{"compound": "Ti3Se", "space_group": "I-4", "method": "r2SCAN", "3d orbital population per Ti atom (occupied states)": 3.1, "titanium 3d band centre (filled states only, Fermi level at zero) [eV]": -1.41, "4p orbital population per Se atom (occupied states)": 4.5, "selenium 4p band centre (filled states only, Fermi level at zero) [eV]": -5.99}
{"compound": "Mg3Ir4Si", "space_group": "I4/mmm", "method": "r2SCAN", "5d orbital population per Ir atom (occupied states)": 8.4, "iridium 5d band centre (filled states only, Fermi level at zero) [eV]": -2.52, "3p orbital population per Si atom (occupied states)": 2.9, "silicon 3p band centre (filled states only, Fermi level at zero) [eV]": -4.81}
{"compound": "EuAmZrVO6", "space_group": "Cm", "method": "r²SCAN+U", "5d orbital population per Eu atom (occupied states)": 0.9, "europium 5d band centre (filled states only, Fermi level at zero) [eV]": -5.04, "4f orbital population per Eu atom (occupied states)": 6.7, "europium 4f band centre (filled states only, Fermi level at zero) [eV]": -0.47, "6d orbital population per Am atom (occupied states)": 1.0, "americium 6d band centre (filled states only, Fermi level at zero) [eV]": -5.17}
{"compound": "BaRhSiN", "space_group": "P4/nmm", "method": "r2SCAN", "5p orbital population per Ba atom (occupied states)": 6.0, "barium 5p band centre (filled states only, Fermi level at zero) [eV]": -12.90, "4d orbital population per Rh atom (occupied states)": 8.5, "rhodium 4d band centre (filled states only, Fermi level at zero) [eV]": -2.94, "3p orbital population per Si atom (occupied states)": 2.2, "silicon 3p band centre (filled states only, Fermi level at zero) [eV]": -4.07}
{"compound": "LaMn2Al9", "space_group": "P6/mmm", "method": "r2SCAN", "5d orbital population per La atom (occupied states)": 1.9, "lanthanum 5d band centre (filled states only, Fermi level at zero) [eV]": -2.34, "4f orbital population per La atom (occupied states)": 0.2, "lanthanum 4f band centre (filled states only, Fermi level at zero) [eV]": -0.97, "3d orbital population per Mn atom (occupied states)": 6.2, "manganese 3d band centre (filled states only, Fermi level at zero) [eV]": -1.90}
{"compound": "Y3Cu4Zn4", "space_group": "Immm", "method": "r2SCAN", "4d orbital population per Y atom (occupied states)": 2.4, "yttrium 4d band centre (filled states only, Fermi level at zero) [eV]": -2.24, "3d orbital population per Cu atom (occupied states)": 9.7, "copper 3d band centre (filled states only, Fermi level at zero) [eV]": -3.35, "3d orbital population per Zn atom (occupied states)": 10, "zinc 3d band centre (filled states only, Fermi level at zero) [eV]": -7.43}
{"compound": "Ba2Rh4InSn", "space_group": "P-3m1", "method": "r2SCAN", "5p orbital population per In atom (occupied states)": 2.2, "indium 5p band centre (filled states only, Fermi level at zero) [eV]": -2.66, "5s orbital population per Sn atom (occupied states)": 1.5, "tin 5s band centre (filled states only, Fermi level at zero) [eV]": -7.81, "5p orbital population per Sn atom (occupied states)": 2.9, "tin 5p band centre (filled states only, Fermi level at zero) [eV]": -2.79}
{"compound": "Ni2HfGe", "space_group": "Cmcm", "method": "r2SCAN", "3d orbital population per Ni atom (occupied states)": 8.8, "nickel 3d band centre (filled states only, Fermi level at zero) [eV]": -2.25, "5d orbital population per Hf atom (occupied states)": 3.1, "hafnium 5d band centre (filled states only, Fermi level at zero) [eV]": -2.87, "4s orbital population per Ge atom (occupied states)": 1.4, "germanium 4s band centre (filled states only, Fermi level at zero) [eV]": -9.80}
{"compound": "Ca3In2O6", "space_group": "Pmc21", "method": "r2SCAN", "5s orbital population per In atom (occupied states)": 0.6, "occupied In 5s band centre relative to the VBM [eV]": -4.60, "5p orbital population per In atom (occupied states)": 0.8, "occupied In 5p band centre relative to the VBM [eV]": -2.75, "2p orbital population per O atom (occupied states)": 5.2, "occupied O 2p band centre relative to the VBM [eV]": -1.61}
{"compound": "LaInBi3", "space_group": "P2_1/m", "method": "r²SCAN+rVV10", "5d orbital population per La atom (occupied states)": 2.1, "lanthanum 5d band centre (filled states only, Fermi level at zero) [eV]": -2.35, "4f orbital population per La atom (occupied states)": 0.2, "lanthanum 4f band centre (filled states only, Fermi level at zero) [eV]": -1.20, "5s orbital population per In atom (occupied states)": 1.6, "indium 5s band centre (filled states only, Fermi level at zero) [eV]": -4.66}
{"compound": "PbSnS2", "space_group": "Pmc2_1", "method": "r²SCAN+rVV10", "3p orbital population per S atom (occupied states)": 4.6, "occupied S 3p band centre relative to the VBM [eV]": -2.90}
{"compound": "Am3SbO7", "space_group": "P-1", "method": "r2SCAN", "5p orbital population per Sb atom (occupied states)": 1.1, "occupied Sb 5p band centre relative to the VBM [eV]": -6.90, "2p orbital population per O atom (occupied states)": 4.8, "occupied O 2p band centre relative to the VBM [eV]": -4.58}